Calculated properties

Compound	Space group	Case	Functional	Result
CaThB4C2	R-3m, rhombohedral	-	r²SCAN	energy of formation -0.45 eV/atom
EuVO4	I41/a	at 600 K	r²SCAN	frequency below which heat is carried (50%) 64 cm-1; frequency below which heat is carried (90%) 263 cm-1